Calculated properties

Calculations on trigonal K3NpTi2O8 in P-3m1 with r²SCAN+U yield an absolute local spin moment on Np including SOC of 1.71 μ_B and a net spin magnetisation including spin-orbit coupling of 1.90 μB per formula unit.